Calculated properties

hexagonal InFeO3; WC (remark: not the ground state); net magnetization 0.87 μB/atom
monoclinic AlNbO4, substitutional nitrogen on the oxygen site, 4i position, fractional coordinates 0.36, 0, 0.3; r2SCAN with HSE06 band edges; zero-phonon line for electron capture in charge state 0 2.85 eV; structural relaxation energy after a defect of charge 0 captures an electron 1.12 eV; average phonon energy ⟨ħω⟩ for electron trapping at a defect of charge 0 68 meV; lower bound on the electron–phonon coupling strength (Huang–Rhys S) for electron capture at defect charge 0 16.6; classical ΔE_b for nonradiative electron capture at charge 0 0.67 eV; emission maximum assuming radiative electron capture by a center of charge 0 1.73 eV
Sr2MgIn2N4 (No. 12); r²SCAN; calculated energy gap 0.66 eV
C2H2F5N3S (No. 14); r2SCAN+rVV10 shifted to the HSE06 gap; long-wavelength limit of the optical refractive index n_∞ 1.59; electronic part of the relative permittivity (ε_el) 2.52; index of refraction at 589 nm 1.60; Δn (long-wavelength limit) 0.100; optical birefringence at 589 nm 0.106; Abbe number V_d 49